Mo-Rh compound Mo3Rh (space group No. 223)
functional: r2SCAN
lowest optical phonon frequency at Γ (imaginary shown as negative): 99.61 1/cm
linear CTE α_avg (300 K): 7.511 10⁻⁶/K
Grüneisen coefficient at a temperature of 300 K: 2.362
heat capacity at 300 K under constant pressure: 99.60 J/(mol K)
absolute entropy at 298.15 K: 141.52 J/(mol K)

CuAuIn2S4 (copper gold indium sulfide) (space group No. 42)
functional: r2SCAN
vibrational entropy at 50 K: 52.0 J/(mol K)
vibrational entropy at 100 K: 117.6 J/(mol K)
vibrational entropy at 200 K: 217.6 J/(mol K)
vibrational entropy at 298 K: 288.0 J/(mol K)
vibrational entropy at 600 K: 421.6 J/(mol K)
vibrational entropy at 1000 K: 522.4 J/(mol K)

Mg-Ag-Ga compound Mg2Ag3Ga3 (space group No. 47)
functional: r2SCAN
formation energy relative to the convex hull: 41 meV atom⁻¹
cohesive energy per atom: 2.65 eV atom⁻¹
electronic DOS g(E_F): 0.29 per eV per atom
unenhanced Sommerfeld coefficient γ: 5.60 mJ/(mol K²)
crystal density: 6.95 g/cm^3

BaSr2O3 (barium strontium oxide) (space group No. 164)
functional: r2SCAN
vibrational entropy at 50 K: 16.2 J/(mol K)
vibrational entropy at 100 K: 56.4 J/(mol K)
vibrational entropy at 200 K: 129.6 J/(mol K)
vibrational entropy at 298 K: 181.8 J/(mol K)
vibrational entropy at 600 K: 281.4 J/(mol K)
vibrational entropy at 1000 K: 356.4 J/(mol K)

TlCu2PdBr8 (thallium copper palladium bromide) (space group No. 10)
functional: r2SCAN+rVV10
formation energy relative to the convex hull: 84 meV atom⁻¹
cohesive energy per atom: 2.66 eV atom⁻¹
electronic DOS g(E_F): 0.19 per eV per atom
unenhanced Sommerfeld coefficient γ: 5.5 mJ/(mol K²)
crystal density: 5.57 g/cm^3
spin-orbit-corrected formation energy per atom: -0.412 eV atom⁻¹

Ba3Ta2S7 (barium tantalum sulfide) (space group No. 65)
functional: r2SCAN+rVV10
formation energy relative to the convex hull: 93 meV atom⁻¹
cohesive energy per atom: 5.54 eV atom⁻¹
electronic DOS g(E_F): 0.26 per eV per atom
unenhanced Sommerfeld coefficient γ: 7.3 mJ/(mol K²)
crystal density: 5.76 g/cm^3
spin-orbit-corrected formation energy per atom: -1.798 eV atom⁻¹

NaLiAg2Cl6 (sodium lithium silver chloride) (space group No. 15)
functional: r2SCAN+rVV10
formation energy relative to the convex hull: 75 meV atom⁻¹
cohesive energy per atom: 2.82 eV atom⁻¹
electronic DOS g(E_F): 0.14 per eV per atom
unenhanced Sommerfeld coefficient γ: 3.3 mJ/(mol K²)
crystal density: 3.20 g/cm^3

Mn3Fe2Co2 (space group R-3m), (11-20) surface, 4.8 Å film
functional: PBEsol+DMFT
Sommerfeld coefficient γ: 58.065 mJ/(mol K²)

CuGa4 (space group I4/mmm)
functional: a learned potential, harmonic, on a structure that the potential relaxed and DFT didn't
upper-to-lower edge frequency ratio of the lowest phonon band gap (machine-learning potential, 1 if no gap): 1.12
zero-point energy from a machine-learned potential: 23.4 meV atom⁻¹
harmonic lattice entropy at 298 K from ML force field phonons: 205.0 J/(mol K)

Fe5NiAl6 (space group Cmmm), (010) surface, 6.0 Å film
functional: PBEsol+DMFT
Sommerfeld coefficient γ: 184.7 mJ/(mol K²)

AgAlGe2O6 (space group No. 15)
functional: r2SCAN
vibrational entropy at 50 K: 26 J/(mol K)
vibrational entropy at 100 K: 69 J/(mol K)
vibrational entropy at 200 K: 149 J/(mol K)
vibrational entropy at 298 K: 214 J/(mol K)
vibrational entropy at 600 K: 358 J/(mol K)
vibrational entropy at 1000 K: 477 J/(mol K)

Zr-In compound ZrIn6 (space group No. 225)
functional: r2SCAN
formation energy relative to the convex hull: 52 meV atom⁻¹
cohesive energy per atom: 3.04 eV atom⁻¹
electronic DOS g(E_F): 0.49 per eV per atom
unenhanced Sommerfeld coefficient γ: 8.12 mJ/(mol K²)
crystal density: 7.40 g/cm^3